Compound  Symmetry  Method  Remark  Result
YScTe6  Amm2  r²SCAN+rVV10  -  ratio of the second-greatest to the greatest of the three principal plasma energies 0.96; share of sunlight that a flat surface absorbs 42 %; transmittance of daylight through a film 10 nm thick 50 %; plasmonic quality −ε1/ε2 at 1064 nm 2.25; reflectance at 1064 nm 69 %; contrast of the reflectance between polarisations at 1064 nm 64 points
gamma-MoC  -  DFT-r2SCAN  -  ratio of the second-greatest to the greatest of the three principal plasma energies 1; share of sunlight that a flat surface absorbs 52 %; transmittance of daylight through a film 200 nm thick 0.00 %; plasmonic quality −ε1/ε2 at 555 nm 0.00; reflectance at 555 nm 49 %; contrast of the reflectance between polarisations at 555 nm 6 points
rhombohedral Bi10Te3  R-3m, rhombohedral  DFT-r2SCAN  only rough, in a semimetal  ratio of the second-greatest to the greatest of the three principal plasma energies 1
trigonal Sn4SbTe7  P-3m1, trigonal  r²SCAN+rVV10  -  ratio of the second-greatest to the greatest of the three principal plasma energies 1; share of sunlight that a flat surface absorbs 45 %; transmittance of daylight through a film 10 nm thick 15 %; plasmonic quality −ε1/ε2 at 633 nm 0.00; reflectance at 633 nm 58 %; contrast of the reflectance between polarisations at 633 nm 3 points
monoclinic La3Ir2O  C2/c, monoclinic  DFT-r2SCAN  -  ratio of the second-greatest to the greatest of the three principal plasma energies 0.91; share of sunlight that a flat surface absorbs 53 %; transmittance of daylight through a film 200 nm thick 0.00 %; plasmonic quality −ε1/ε2 at 555 nm 0.00; reflectance at 555 nm 41 %; contrast of the reflectance between polarisations at 555 nm 4 points
Li2Cu3Ge  R-3m  DFT-r2SCAN  -  ratio of the second-greatest to the greatest of the three principal plasma energies 0.63; share of sunlight that a flat surface absorbs 32 %; transmittance of daylight through a film 10 nm thick 32 %; plasmonic quality −ε1/ε2 at 633 nm 0.91; reflectance at 633 nm 68 %; contrast of the reflectance between polarisations at 633 nm 10 points
orthorhombic Fe3Pb  Pmmn, orthorhombic  DFT-r2SCAN  -  ratio of the second-greatest to the greatest of the three principal plasma energies 0.87; share of sunlight that a flat surface absorbs 38 %; transmittance of daylight through a film 200 nm thick 0.00 %; plasmonic quality −ε1/ε2 at 555 nm 0.12; reflectance at 555 nm 57 %; contrast of the reflectance between polarisations at 555 nm 2 points
rhombohedral Mg2Hg  R-3m, rhombohedral  DFT-r2SCAN  -  ratio of the second-greatest to the greatest of the three principal plasma energies 0.97; share of sunlight that a flat surface absorbs 15 %; transmittance of daylight through a film 10 nm thick 21 %; plasmonic quality −ε1/ε2 at 350 nm 2.60; reflectance at 350 nm 81 %; contrast of the reflectance between polarisations at 350 nm 9 points